DFT results

When Ge/Zn0.9375Mg0.0625S0.1875Se0.8125 on Ge(110) is calculated with HSE06 with spin–orbit coupling, the VBM of Ge relative to Zn0.9375Mg0.0625S0.1875Se0.8125 is 1.680 eV, the computed energy gap of Ge is 0.716 eV and the computed energy gap of Zn0.9375Mg0.0625S0.1875Se0.8125 is 2.443 eV.
When the interface of β-(AlxGa1−x)2O3 (x = 0.125) with β-AlxIn1−xGaO3 (x = 0.5) on a (001) β-Ga2O3 substrate is calculated with a dielectric-dependent hybrid with spin–orbit coupling (remark: this method failed a lab check: barrier for holes), the VBM of β-Al0.25Ga1.75O3 relative to β-Al0.5In0.5GaO3 is -0.195 eV.